AlWRuC (space group P-6m2, hexagonal) was studied in GGA-PBEsol, where its bulk modulus equals 260 GPa.
Within EAM (force field), TiAlCu2 (space group P4mm) is found to have a bulk modulus of 86 GPa.